Calculated properties

monoclinic Y<sub>2</sub>RuGa<sub>2</sub> in C2/m, #12 by r²SCAN → CIELAB lightness L* 76, a* (CIELAB colour) -1, CIE 1976 b* coordinate 6, C* 6
tetragonal MgAg<sub>4</sub> in I4/m, #87 by r²SCAN → CIELAB lightness L* 97, a* (CIELAB colour) -7, CIE 1976 b* coordinate 20, C* 22
trigonal Ba<sub>3</sub>BiTe<sub>2</sub>O<sub>9</sub> in P-3m1, #164 by r²SCAN → CIELAB lightness L* 46, a* (CIELAB colour) 0.00, CIE 1976 b* coordinate -9, C* 9
hexagonal HfPt<sub>2</sub>Zn<sub>3</sub> in P6/mmm, #191 by r²SCAN → CIELAB lightness L* 76, a* (CIELAB colour) 6, CIE 1976 b* coordinate 1, C* 6
PtCuAu in I4mm by r²SCAN → CIELAB lightness L* 84, a* (CIELAB colour) 0.00, CIE 1976 b* coordinate 8, C* 8
AgTeCl in C2/m by r2SCAN+rVV10 → CIELAB lightness L* 57, a* (CIELAB colour) -6, CIE 1976 b* coordinate 10, C* 12
orthorhombic LaPt<sub>4</sub>Zn in Cmmm, #65 by r²SCAN → CIELAB lightness L* 80, a* (CIELAB colour) 0.00, CIE 1976 b* coordinate 1, C* 1
hexagonal CaZnGa in P-6m2, #187 by r²SCAN → CIELAB lightness L* 83, a* (CIELAB colour) 3, CIE 1976 b* coordinate 16, C* 16